Calculated properties

At the r2SCAN level, LaI in P63/mmc shows a unit cell volume of 134.1 Å³, a number of formula units Z of 2 and a volume per atom of 33.52 Å³.
At the r2SCAN+D3(BJ) level, monoclinic Cu4HfZrSe6 in Pm, No. 6 shows a unit cell volume of 255.8 Å³ and a number of formula units Z of 1.
According to PBE, CsRb2Ag3Bi2 in R-3m has a unit cell volume (hexagonal axes, 24 atoms) of 901.2 Å³.
At the PBEsol level, monoclinic Cu2Au2Ag in C2/c, No. 15 shows a unit cell volume of 295.9 Å³ and a number of atoms in the cell of 20.
At the PBEsol level, tetragonal Co11NiZn4C2 in I4mm, No. 107 shows a unit cell volume of 375.6 Å³, a number of atoms in the cell of 36 and a volume per atom of 10.43 Å³.
According to PBEsol, tetragonal Ba2NiO4 in I4/mmm, No. 139 has a unit cell volume of 197.5 Å³ and a number of atoms in the cell of 14.
At the PET-OMat-S (machine-learned potential) level, HP-clinoenstatite magnesium metasilicate shows a unit cell volume of 420.3 Å³, a number of atoms in the cell of 40 and a volume per atom of 10.51 Å³.
At the r2SCAN level, trigonal NaSrBiF6 in P-3, No. 147 shows a unit cell volume of 245.7 Å³, a number of formula units Z of 2 and a volume per atom of 13.65 Å³.
According to r2SCAN, Zr2Os in I4/mcm has a unit cell volume of 246.4 Å³ and a number of formula units Z of 4.
According to PET-OMat-S (machine-learned potential), triclinic Ag2Ga2S3Te in P1, No. 1 has a unit cell volume (8 atoms) of 194.1 Å³ and a volume per atom of 24.27 Å³.
At the OFR2 level, Cu3Au-type MnNi3 shows a unit cell volume of 43.57 Å³ and a number of formula units Z of 1.
According to r2SCAN+rVV10, rhombohedral Ca3EuBr8 in R-3m, No. 166 has a unit cell volume (hexagonal axes) of 1185 Å³ and a number of formula units Z of 3.
At the r2SCAN level, tetragonal Ni5GaAs in P4/mmm, No. 123 shows a unit cell volume of 83.32 Å³ and a number of formula units Z of 1.
At the r2SCAN level, hexagonal Ti3C2As in P63/mmc, No. 194 shows a unit cell volume (12 atoms) of 146.2 Å³.
According to r2SCAN, monoclinic Sc8Ga2Sn in C2/m, No. 12 has a unit cell volume (22 atoms) of 481.8 Å³ and a volume per atom of 21.90 Å³.
According to r2SCAN, tetragonal K4CuF6 in I4/mmm, No. 139 has a unit cell volume of 368.5 Å³ and a number of atoms in the cell of 22.